{"compound": "Sc2Mn3Si4", "space_group": "P21/c", "method": "DFT (r2SCAN)", "energy above hull [meV/atom]": 9, "cohesive energy [eV/atom]": 4.63, "states at Fermi level [per eV per atom]": 0.46, "unenhanced Sommerfeld coefficient [mJ/(mol K²)]": 9.81, "density [g/cm³]": 4.66}
{"compound": "a-In–Ge–Sb–Se (10 at.% In, 21 at.% Ge, 29 at.% Sb and 40 at.% Se)", "method": "r²SCAN+rVV10", "remark": "a learned potential made the glass", "vibrational entropy at 300 K [k_B per atom]": 5.21, "zero-point energy [meV/atom]": 23.1}
{"compound": "LaIrC2 (lanthanum iridium carbide)", "space_group": "Cc, #9", "method": "DFT (r2SCAN)", "energy above hull [meV/atom]": 12, "cohesive energy [eV/atom]": 6.99, "states at Fermi level [per eV per atom]": 0.15, "unenhanced Sommerfeld coefficient [mJ/(mol K²)]": 1.36, "density [g/cm³]": 9.68, "formation energy with spin-orbit coupling [eV/atom]": -0.412}
{"compound": "La-Ni-Cu compound La2Ni16Cu", "space_group": "R3m, #160", "method": "DFT (r2SCAN)", "energy above hull [meV/atom]": 25, "cohesive energy [eV/atom]": 4.66, "states at Fermi level [per eV per atom]": 1.02, "unenhanced Sommerfeld coefficient [mJ/(mol K²)]": 46.0, "density [g/cm³]": 8.75}
{"compound": "Ag-Au-Ga compound AgAu3Ga", "space_group": "P2_1/m, #11", "method": "DFT (r2SCAN)", "energy above hull [meV/atom]": 67, "cohesive energy [eV/atom]": 3.26, "states at Fermi level [per eV per atom]": 0.31, "unenhanced Sommerfeld coefficient [mJ/(mol K²)]": 3.65, "density [g/cm³]": 14.62, "formation energy with spin-orbit coupling [eV/atom]": -0.062}
{"compound": "Ti-Mn-Rh compound TiMnRh2", "space_group": "P4/mmm, #123", "method": "DFT (r2SCAN)", "energy above hull [meV/atom]": 7, "cohesive energy [eV/atom]": 5.45, "states at Fermi level [per eV per atom]": 0.21, "unenhanced Sommerfeld coefficient [mJ/(mol K²)]": 1.96, "density [g/cm³]": 8.85}
{"compound": "LaYZn2Ge2 (lanthanum yttrium zinc germanide)", "space_group": "P6_3/mmc, #194", "method": "DFT (r2SCAN)", "energy above hull [meV/atom]": 0.0, "cohesive energy [eV/atom]": 3.93, "states at Fermi level [per eV per atom]": 0.17, "unenhanced Sommerfeld coefficient [mJ/(mol K²)]": 2.46, "density [g/cm³]": 6.46}
{"compound": "W-Ni-Rh compound WNiRh", "space_group": "C2/m, #12", "system": "(2+2) SL", "method": "PBEsol+DMFT", "electronic heat capacity coefficient γ [mJ/(mol K²)]": 5.499}
{"compound": "Lu-Pd-Sn compound LuPdSn", "space_group": "P-62m, #189", "method": "DFT (r2SCAN)", "energy above hull [meV/atom]": 0.0, "cohesive energy [eV/atom]": 4.82, "states at Fermi level [per eV per atom]": 0.38, "unenhanced Sommerfeld coefficient [mJ/(mol K²)]": 2.67, "density [g/cm³]": 10.64, "formation energy with spin-orbit coupling [eV/atom]": -0.917}
{"compound": "a-Ge–Te–Se (37 at.% Ge, 56 at.% Te and 7 at.% Se)", "method": "r²SCAN+rVV10", "remark": "a learned potential made the glass", "vibrational entropy at 300 K [k_B per atom]": 5.51, "zero-point energy [meV/atom]": 21.3}
{"compound": "Ni-Co-Al compound Ni4CoAl5", "space_group": "P4/mmm, #123", "method": "PBEsol+DMFT", "electronic heat capacity coefficient γ [mJ/(mol K²)]": 10.64}
{"compound": "V2Se", "space_group": "P4/nmm", "method": "PBEsol+DMFT", "electronic heat capacity coefficient γ [mJ/(mol K²)]": 7.650}
{"compound": "Rb2CdUTe4 (rubidium cadmium uranium telluride)", "space_group": "P2/m, #10", "method": "r²SCAN+rVV10", "energy above hull [meV/atom]": 48, "cohesive energy [eV/atom]": 3.37, "states at Fermi level [per eV per atom]": 0.28, "unenhanced Sommerfeld coefficient [mJ/(mol K²)]": 5.28, "density [g/cm³]": 5.83, "formation energy with spin-orbit coupling [eV/atom]": -0.995}
{"compound": "CoNi3Cu2", "space_group": "P2/m", "method": "PBEsol+DMFT", "electronic heat capacity coefficient γ [mJ/(mol K²)]": 116.16}
{"compound": "Y2Co2NiB6", "space_group": "Cmmm", "method": "DFT (r2SCAN)", "energy above hull [meV/atom]": 25, "cohesive energy [eV/atom]": 5.97, "states at Fermi level [per eV per atom]": 0.33, "unenhanced Sommerfeld coefficient [mJ/(mol K²)]": 8.6, "density [g/cm³]": 6.10}
{"compound": "Ir-Ni-Cd compound Ir3Ni3Cd2", "space_group": "Pmmm, #47", "method": "PBEsol+DMFT", "electronic heat capacity coefficient γ [mJ/(mol K²)]": 42.752}
{"compound": "Ti9Cd3CN2", "space_group": "P-3m1", "method": "PBEsol+DMFT", "electronic heat capacity coefficient γ [mJ/(mol K²)]": 44.49}
{"compound": "Sc2Cr3Ge4", "space_group": "P21/c", "method": "DFT (r2SCAN)", "energy above hull [meV/atom]": 0.0, "cohesive energy [eV/atom]": 4.24, "states at Fermi level [per eV per atom]": 0.50, "unenhanced Sommerfeld coefficient [mJ/(mol K²)]": 10.53, "density [g/cm³]": 6.01}
{"compound": "Ni-Ga-Al compound Ni2Ga2Al", "space_group": "P-3m1, #164", "method": "PBEsol+DMFT", "electronic heat capacity coefficient γ [mJ/(mol K²)]": 3.615}
{"compound": "MoVTe4 (molybdenum vanadium telluride)", "space_group": "P-3m1, #164", "system": "-2% (0001) biaxial strain", "method": "PBEsol+DMFT", "electronic heat capacity coefficient γ [mJ/(mol K²)]": 19.224}
{"compound": "eveite Mn2(AsO4)(OH)", "method": "r²SCAN+U", "vibrational entropy (50 K) [J/(mol K)]": 13.5, "vibrational entropy (100 K) [J/(mol K)]": 46.8, "vibrational entropy (200 K) [J/(mol K)]": 116.1, "vibrational entropy (298 K) [J/(mol K)]": 174.6, "vibrational entropy (600 K) [J/(mol K)]": 300.6, "vibrational entropy (1000 K) [J/(mol K)]": 405.0}
{"compound": "Zr–Hf–P amorphous alloy (53 at.% Zr, 34 at.% Hf and 13 at.% P)", "method": "DFT (r2SCAN)", "remark": "a learned potential made the glass; some cells are partly ordered", "states at Fermi level [per eV per atom]": 0.96, "bare Sommerfeld coefficient [×10⁻⁴ k_B/K per atom]": 2.8}
{"compound": "Sc-Zr-Ir-Pd compound ScZrIrPd", "space_group": "F-43m, #216", "method": "DFT (r2SCAN)", "energy above hull [meV/atom]": 34, "cohesive energy [eV/atom]": 6.15, "states at Fermi level [per eV per atom]": 0.60, "unenhanced Sommerfeld coefficient [mJ/(mol K²)]": 5.64, "density [g/cm³]": 10.19, "formation energy with spin-orbit coupling [eV/atom]": -0.912}
{"compound": "La(BF4)3", "space_group": "P6_3/m, #176", "method": "DFT (r2SCAN)", "vibrational entropy (50 K) [J/(mol K)]": 46, "vibrational entropy (100 K) [J/(mol K)]": 125, "vibrational entropy (200 K) [J/(mol K)]": 253, "vibrational entropy (298 K) [J/(mol K)]": 352, "vibrational entropy (600 K) [J/(mol K)]": 574, "vibrational entropy (1000 K) [J/(mol K)]": 762}